Ba$_3$LaYS$_6$ (R$\bar{3}$c, #167), evaluated at temperature T = 600 K / r²SCAN+rVV10 / lattice thermal conductivity within one 100 nm grain (a) 0.68 W/(m K) / lattice thermal conductivity within one 100 nm grain (b) 0.68 W/(m K) / lattice thermal conductivity within one 100 nm grain (c) 1.1 W/(m K)
Sc$_5$SiTe$_4$ (I4/m, #87) / DFT (r2SCAN) / shear modulus 38.2 GPa / Young's modulus 95.6 GPa / Poisson ratio 0.25 / density 5.14 g/cm³ / hydrostatic bulk modulus 63.7 GPa / universal anisotropy index 0.50